Computed values

At the r²SCAN level, CuReSc₂ (Fm-3m) shows a net magnetic moment of 0.00 μB per formula unit.